[r²SCAN+rVV10] C12H15ClO3 (P-1): ΔE_hull = 165 meV/atom, cohesive energy = 4.72 eV atom⁻¹, density ρ = 1.48 g cm⁻³
[r²SCAN+rVV10] ordered K0.2Na0.8I (Immm): ΔE_hull = 13 meV/atom, cohesive energy = 2.78 eV atom⁻¹, density ρ = 3.65 g cm⁻³, formation energy per atom including spin-orbit coupling = -1.489 eV atom⁻¹
[r²SCAN+rVV10] CsGd2CuSeS3 (Cmcm): ΔE_hull = 0.0 meV/atom, cohesive energy = 5.06 eV atom⁻¹, density ρ = 5.66 g cm⁻³
[r²SCAN+rVV10] C6H11N3O3 (P21): ΔE_hull = 164 meV/atom, cohesive energy = 4.52 eV atom⁻¹, density ρ = 1.41 g cm⁻³
[r²SCAN] Sr4Al6MoO16 (I-4m2): ΔE_hull = 9 meV/atom, cohesive energy = 6.15 eV atom⁻¹, density ρ = 3.38 g cm⁻³
[r²SCAN+rVV10] Hg3Cd3Sb2Br6 (P-3m1): ΔE_hull = 47 meV/atom, cohesive energy = 2.10 eV atom⁻¹, density ρ = 6.20 g cm⁻³, formation energy per atom including spin-orbit coupling = -0.626 eV atom⁻¹
[r²SCAN+rVV10] Na2ZnSn2S6 (Fdd2): ΔE_hull = 45 meV/atom, cohesive energy = 3.52 eV atom⁻¹, density ρ = 3.26 g cm⁻³, formation energy per atom including spin-orbit coupling = -0.846 eV atom⁻¹ [expt.: density 3.239 g/cm³ (orthorhombic, from X-ray cell)]
[r²SCAN+rVV10] ZnGe2F6 (C2/c): ΔE_hull = 120 meV/atom, cohesive energy = 3.95 eV atom⁻¹, density ρ = 3.54 g cm⁻³